{"compound": "MoNiAu2", "space_group": "P4mm", "method": "r2SCAN", "magnitude of the Ni quadrupole coupling constant [MHz]": 5.37, "highest NQR transition frequency for Ni [MHz]": 2.69}
{"compound": "CuMgVO4", "space_group": "Cmcm", "method": "r2SCAN", "magnitude of the Mg quadrupole coupling constant [MHz]": 1.57, "highest NQR transition frequency for Mg [MHz]": 0.449, "zz component of the V electric-field-gradient tensor in its principal axis system [×10²¹ V/m²]": -0.52, "EFG asymmetry parameter η at the V site": 0.34, "magnitude of the V quadrupole coupling constant [MHz]": 0.656, "highest NQR transition frequency for V [MHz]": 0.139}